DFT results

r²SCAN run on orthorhombic Ba4ZnGa3 in Pmm2, No. 25 finished: mean Bader basin volume (Ba) = 34.3 Å³, mean Bader basin volume (Zn) = 31.8 Å³, mean Bader basin volume (Ga) = 35.9 Å³